Computed values

Compound & Space group & System & Functional & Result \\
\hline
Ti3NbN4 & Pm-3m & - & r2SCAN meta-GGA & polycrystalline Poisson's ratio ν (Hill average) 0.227; polycrystalline P-wave velocity 9.639 km s⁻¹; S-wave velocity of the polycrystalline material 5.729 km s⁻¹; θ_D from elastic constants 880.4 K \\
SiS3 & P1 & ISPIN = 1 & r2SCAN+rVV10 & ΔH_f -0.55 eV atom⁻¹ \\